Crystal & Symmetry & Case & Functional & Result \\
\hline
triclinic C$_{26}$H$_{36}$N$_2$O$_6$P$_2$ & P$\bar{1}$, #2 & - & r²SCAN+rVV10 & density of states effective mass for electrons 9.7 m_e; conduction band effective density of states N$_c$ at 300 K 7.6e+20 per cm³; ΔE to next CB 0.00 eV; hole effective mass m$_h$* 37 m_e; hole density-of-states effective mass 10 m_e; 300 K effective density of valence-band states N$_V$ 8.3e+20 per cm³ \\
monoclinic Ca$_5$MgCu$_4$ & C2/m, #12 & - & r2SCAN & density of states at the Fermi level 0.61 per eV per atom \\
monoclinic NiGa$_2$Cl$_8$ & C2/c, #15 & temperature: 300 K & r²SCAN+U+rVV10 & frequency below which phonons contribute 50% of κ$_L$ in 100 nm grains 35 1/cm; frequency below which phonons contribute 90% of κ$_L$ in 100 nm grains 117 1/cm \\
NaTbS2 & R-3m & at 300 K & r2SCAN & lattice heat conductivity 4.1 W/m·K; k$_L$ (no isotope scattering) 4.1 W/m·K; κ$_{ph}$ with boundary scattering for 100 nm grains 3.0 W/m·K; phononic thermal diffusivity 2.4 mm²/s; isochoric volumetric heat capacity 1.70 MJ/(m³ K); heat-capacity-weighted phonon–phonon linewidth in per cent of frequency 2.1 \\